DFT results

compound & symmetry & theory & optical reflectivity R at 450 nm [%] & optical reflectivity R at 550 nm [%] & optical reflectivity R at 633 nm [%] & optical reflectivity R at 650 nm [%] \\
\hline
monoclinic La$_{4}$SiPS$_{2}$ & P2/m & r2SCAN+rVV10 & 30 & 26 & 26 & 27 \\
SrPdAgSi2 & I-4m2 & r2SCAN meta-GGA & 37 & 48 & 59 & 59 \\
orthorhombic CoSn$_{4}$ & Fdd2 & r2SCAN meta-GGA & 67 & 66 & 65 & 65 \\
cubic Rh$_{2}$CuBi & Fm-3m & r2SCAN meta-GGA & 45 & 47 & 52 & 54 \\